Calculated properties

crystal; space group; system; method; remark; result
In5NAs3Sb; R3m; at 0.5 GPa; GGA-PBEsol; -; lowest optical phonon at the zone centre (negative if imaginary) 25.66 cm⁻¹
rubidium tantalum niobium oxide (Rb₂TaNbO₆); Imm2; -; MACE-MPA-0 (machine-learned potential); -; lowest optical phonon at the zone centre (negative if imaginary) 66.74 cm⁻¹
CaAg₃Ga₂ intermetallic; Cmmm; -1% (001) biaxial strain; GGA-PBEsol; -; lowest optical phonon at the zone centre (negative if imaginary) 46.58 cm⁻¹
cobalt monoboride; Pnma; -; r²SCAN; -; lowest optical phonon at the zone centre (negative if imaginary) 201.6 cm⁻¹
potassium tantalum selenide (KTaSe₂); P6̄m2; -; PET-OMat-S+D3(BJ) (machine-learned potential); -; "lowest optical phonon at the zone centre (negative if imaginary) 110.2 cm⁻¹; mean lattice thermal conductivity at 300 K 6.194 W/(m K); lattice thermal conductivity across the c axis at 300 K 7.278 W/(m K); lattice thermal conductivity along the c axis at 300 K 4.028 W/(m K); mean lattice thermal conductivity at 300 K with a single isotope of each element 6.308 W/(m K)"
CrMoCo₈ intermetallic; P4/m; -; r²SCAN; doubtful; lowest optical phonon at the zone centre (negative if imaginary) 140.9 cm⁻¹
Na₂IrNi intermetallic; R3m; -; r2SCAN+D3(BJ); -; lowest optical phonon at the zone centre (negative if imaginary) 141.0 cm⁻¹
Ge₂Si₄Ta₂Ti; C222; -; GGA-PBEsol; -; "lowest optical phonon at the zone centre (negative if imaginary) 94.73 cm⁻¹; electron-phonon coupling constant λ 0.264; electrons' mean free path at 300 K 16.39 nm"
BaRuIrGe2; I-4m2; -; GGA-PBEsol; -; "lowest optical phonon at the zone centre (negative if imaginary) 100.6 cm⁻¹; resistivity from phonons at 300 K (in the basal plane) 32.47 μΩ cm; resistivity from phonons at 300 K (along c) 12.88 μΩ cm; electron-phonon coupling constant λ 0.241; electrons' mean free path at 300 K 10.12 nm"
MgHf₂Au₃ intermetallic; P4/mmm; -; r²SCAN; -; lowest optical phonon at the zone centre (negative if imaginary) 49.87 cm⁻¹
Mg₂NiCu intermetallic; Fm3̄m; -; optPBE-vdW; -; lowest optical phonon at the zone centre (negative if imaginary) 109.1 cm⁻¹
tetragonal silver indium selenide; -; -1.5% [110] uniaxial strain; GAM; -; lowest optical phonon at the zone centre (negative if imaginary) 30.97 cm⁻¹
Cl₅Fr₂OW; I4mm; +3% (001) biaxial strain; PET-MAD-S 1.6 (machine-learned potential); -; lowest optical phonon at the zone centre (negative if imaginary) -37.55 cm⁻¹
Pt₃Cd intermetallic; Pm3̄m; -; SG4; doubtful: differences from other cells or methods may come from unequal k-meshes, smearings or other settings; lowest optical phonon at the zone centre (negative if imaginary) 118.5 cm⁻¹
strontium magnesium arsenide (SrMg₂As₂); I4/mmm; -; PET-MAD-S 1.6 (machine-learned potential); -; lowest optical phonon at the zone centre (negative if imaginary) 43.49 cm⁻¹
CdAgBi intermetallic; P6₃mc; -; HSE06; -; lowest optical phonon at the zone centre (negative if imaginary) 35.77 cm⁻¹